Computed values

Calculations on LaAg9Zn3 in C2/m, No. 12 with DFT-r2SCAN yield a Fermi-level density of states of 0.38 per eV per atom. Calculations on La5CuAg4 in P4/mmm, No. 123 with DFT-r2SCAN yield a Fermi-level density of states of 0.78 per eV per atom.